Calculated properties

Hf$_{2}$CrRh(110) surface in #123, slab thickness = 4.5 Å / PBEsol+DMFT / maximum PM-phase persistent d-shell moment: 2.965 μ_B / instantaneous d-shell moment (maximum over sites): 3.361 μ_B
Gd2Mn2O7 in C2/m, on the lattice of Gd2Ti2O7 / PBEsol+DMFT / maximum PM-phase persistent d-shell moment: 2.841 μ_B / instantaneous d-shell moment (maximum over sites): 3.119 μ_B
Sr$_{4}$RuGaO$_{8}$ in #65, neutral vacancy on the Sr sublattice (V$_{Sr}$) (site 2 of 2), supercell size: 28 atoms / PBEsol+DMFT (remark: not the ground state) / maximum PM-phase persistent d-shell moment: 1.969 μ_B / instantaneous d-shell moment (maximum over sites): 2.397 μ_B
LaNi$_{2}$N$_{4}$ in #88 / PBEsol+DMFT / maximum PM-phase persistent d-shell moment: 0.043 μ_B / instantaneous d-shell moment (maximum over sites): 1.081 μ_B / mass enhancement factor: 1.051
LiFeHf2O6 in R3 / PBEsol+DMFT / maximum PM-phase persistent d-shell moment: 4.719 μ_B / instantaneous d-shell moment (maximum over sites): 4.746 μ_B
V6CSb in R-3 / PBEsol+DMFT / maximum PM-phase persistent d-shell moment: 0.253 μ_B / instantaneous d-shell moment (maximum over sites): 1.895 μ_B / mass enhancement factor: 1.314
Co$_{3}$PdTe$_{8}$ in #12 / PBEsol+DMFT / maximum PM-phase persistent d-shell moment: 0.060 μ_B / instantaneous d-shell moment (maximum over sites): 1.335 μ_B / mass enhancement factor: 1.115
TiRh2Zn in Fm-3m / PBEsol+DMFT / maximum PM-phase persistent d-shell moment: 0.030 μ_B / instantaneous d-shell moment (maximum over sites): 1.546 μ_B / mass enhancement factor: 1.116
L12 FePt$_{3}$, uniaxial strain ε = +1.6% along [111] / PBEsol+DMFT (remark: not the ground state) / maximum PM-phase persistent d-shell moment: 2.936 μ_B / instantaneous d-shell moment (maximum over sites): 3.071 μ_B
Hf3NbCN3 in Amm2 / PBEsol+DMFT / maximum PM-phase persistent d-shell moment: 0.128 μ_B / instantaneous d-shell moment (maximum over sites): 1.631 μ_B / mass enhancement factor: 1.071
CdLa$_{2}$MnO$_{6}$ in #148 / PBEsol+DMFT / maximum PM-phase persistent d-shell moment: 2.959 μ_B / instantaneous d-shell moment (maximum over sites): 3.161 μ_B
ilmenite NiTiO3 in R-3, -1.5% uniaxial strain along [0001], other dimensions held / PBEsol+DMFT (remark: not the ground state) / maximum PM-phase persistent d-shell moment: 1.849 μ_B / instantaneous d-shell moment (maximum over sites): 1.894 μ_B